TaPd2Cu (P4/mmm) by MACE-MPA-0 (machine-learned potential) => volume of the unit cell 60.68 Å³, number of formula units Z 1
ZrTi15S32 (R-3m) by r2SCANh => volume of the unit cell (hexagonal axes) 2871 Å³, number of atoms in the cell 144
Ge5C (P-6m2) by DFT (PBEsol) => volume of the unit cell (12 atoms) 228.2 Å³
MgZn3Se4 (P-43m) by hybrid DFT (HSE06) => volume of the unit cell (8 atoms) 191.6 Å³, volume per atom 23.95 Å³
hexagonal Laves phase GdRu2 by r2SCAN+rVV10 => volume of the unit cell (12 atoms) 212.3 Å³
cubic BaTiO3 (Pm-3m) by DFT (PBEsol) => volume of the unit cell (5 atoms) 62.69 Å³
Al3InSnO8 (Cm) by DFT (r2SCAN) => volume of the unit cell (26 atoms) 301.7 Å³
Hg2Mo2O7 (P-1) by hybrid DFT (HSE06) => volume of the unit cell 350.5 Å³, number of atoms in the cell 22
RaCrF4 (I4/mcm) by r2SCAN+U => volume of the unit cell (Z = 4) 434.2 Å³
ordered Zn0.2Hg0.8S0.4Se0.6 (F222) by DFT (r2SCAN) => volume of the unit cell 1067 Å³, number of atoms in the cell 40, volume per atom 26.67 Å³
zinc-blende SiGe (F-43m) by DFT (PBEsol) => volume of the unit cell 169.9 Å³, number of formula units Z 4, volume per atom 21.24 Å³
Sn4Ge3C (Cm) by DFT (r2SCAN) => volume of the unit cell 402.9 Å³, number of atoms in the cell 16, volume per atom 25.18 Å³
CuAuTeSe3 (P21/m) by DFT (r2SCAN) => volume of the unit cell 294.0 Å³, number of formula units Z 2
MgAu2Al (Fm-3m) by PET-OMAD-S (machine-learned potential) => volume of the unit cell 263.9 Å³, number of atoms in the cell 16, volume per atom 16.49 Å³
KNaSO4 (P-3m1) by DFT (r2SCAN) => volume of the unit cell (Z = 2) 193.1 Å³
Na4CuPdF8 (P-1) by DFT (PBEsol) => volume of the unit cell 179.2 Å³, number of atoms in the cell 14, volume per atom 12.80 Å³